formula & symmetry & theory & result \\
\hline
Mg3AsP & P21/m & r2SCAN+rVV10 and r2SCAN & electron polaron coupling constant α 1.02; polaronic binding energy of a conduction electron 39 meV; Fröhlich coupling constant α for holes 1.51; polaronic binding energy of a hole 58 meV; polaron-renormalized hole effective mass 1.5 m_0; average LO phonon energy 38 meV \\
AuGeP & C2 & r²SCAN & electron polaron coupling constant α 0.069; polaronic binding energy of a conduction electron 1.2 meV; polaronic electron mass 0.24 m_0; average LO phonon energy 18 meV \\
Ag3Mg2F7 & I4/mmm & r²SCAN & electron polaron coupling constant α 4.47; polaronic binding energy of a conduction electron 161 meV; polaronic electron mass 1.5 m_0; average LO phonon energy 34 meV \\
HNaO7P2Zn & P-1, No. 2 & r²SCAN & electron polaron coupling constant α 2.62; polaronic binding energy of a conduction electron 188 meV; polaronic electron mass 0.82 m_0; Fröhlich coupling constant α for holes 9.85; average LO phonon energy 69 meV \\
Cu2La2O2STe & P4mm, No. 99 & r²SCAN & electron polaron coupling constant α 1.51; polaronic binding energy of a conduction electron 54 meV; polaronic electron mass 0.82 m_0; Fröhlich coupling constant α for holes 1.73; polaronic binding energy of a hole 62 meV; polaron-renormalized hole effective mass 1.0 m_0 \\
B6H6K2 & Fm-3m, No. 225 & r²SCAN & electron polaron coupling constant α 4.05; polaronic binding energy of a conduction electron 104 meV; polaronic electron mass 2.8 m_0; average LO phonon energy 24 meV \\
F2O2Pd & P-1, No. 2 & r2SCAN+rVV10 and r2SCAN & electron polaron coupling constant α 1.55; polaronic binding energy of a conduction electron 92 meV; polaronic electron mass 3.1 m_0; Fröhlich coupling constant α for holes 2.17; polaronic binding energy of a hole 131 meV; polaron-renormalized hole effective mass 6.6 m_0 \\
AgAuF6 & P312, No. 149 & r²SCAN & electron polaron coupling constant α 1.07; polaronic binding energy of a conduction electron 18 meV; polaronic electron mass 1.6 m_0; average LO phonon energy 17 meV \\
GaScSe5Sr2 & Cmc21, No. 36 & r2SCAN+rVV10 and r2SCAN & electron polaron coupling constant α 1.21; polaronic binding energy of a conduction electron 30 meV; polaronic electron mass 0.37 m_0; Fröhlich coupling constant α for holes 2.00; polaronic binding energy of a hole 51 meV \\
Ga2TeSe4 & I4/m & r2SCAN+rVV10 and r2SCAN & electron polaron coupling constant α 0.646; polaronic binding energy of a conduction electron 15 meV; polaronic electron mass 0.27 m_0; Fröhlich coupling constant α for holes 1.30; polaronic binding energy of a hole 31 meV; polaron-renormalized hole effective mass 1.2 m_0 \\
Li4O5Se & C2/c, No. 15 & r²SCAN & electron polaron coupling constant α 2.53; polaronic binding energy of a conduction electron 213 meV; polaronic electron mass 1.3 m_0; Fröhlich coupling constant α for holes 4.70; polaronic binding energy of a hole 411 meV; average LO phonon energy 81 meV \\
BaS4Sb2 & P21/c, No. 14 & r2SCAN+rVV10 and r2SCAN & electron polaron coupling constant α 2.15; polaronic binding energy of a conduction electron 54 meV; polaronic electron mass 1.3 m_0; average LO phonon energy 24 meV \\